Calculated properties

Task: estimate the DFT (r2SCAN) result for the (Zn_Ga–Si_Ga) defect complex in gallium monophosphide.
Answer: lowest energy found at a separation of 5.45 Å relative to the nearest-neighbor pair (charge state 0) 0.12 eV

Task: estimate the DFT (r2SCAN) result for Ca on La's site next to N on O's site in rhombohedral LaAlO3 (R-3c).
Answer: lowest energy found at a separation of 4.56 Å relative to the nearest-neighbor pair (charge state -2) -0.08 eV, lowest energy found at a separation of 4.64 Å relative to the nearest-neighbor pair (charge state -2) -0.08 eV, lowest energy found at a separation of 4.65 Å relative to the nearest-neighbor pair (charge state -2) -0.09 eV and lowest energy found at a separation of 4.74 Å relative to the nearest-neighbor pair (charge state -2) -0.09 eV

Q: What does DFT (r2SCAN) give for the (Ti_Hf–N_O) defect complex in tetragonal hafnium(IV) silicate (I4_1/amd)?
A: The lowest energy found at a separation of 4.04 Å relative to the nearest-neighbor pair (charge state -1) is 0.60 eV, the lowest energy found at a separation of 4.24 Å relative to the nearest-neighbor pair (charge state -1) is 0.58 eV, the lowest energy found at a separation of 4.35 Å relative to the nearest-neighbor pair (charge state -1) is 0.59 eV, the lowest energy found at a separation of 4.53 Å relative to the nearest-neighbor pair (charge state -1) is 0.51 eV and the lowest energy found at a separation of 4.89 Å relative to the nearest-neighbor pair (charge state -1) is 0.57 eV.

Q: What does DFT (r2SCAN) give for the (Ta_Hf–Ba_Hf) defect complex in baddeleyite-type hafnium(IV) oxide?
A: The lowest energy found at a separation of 4.54 Å relative to the nearest-neighbor pair (charge state -1) is 0.40 eV.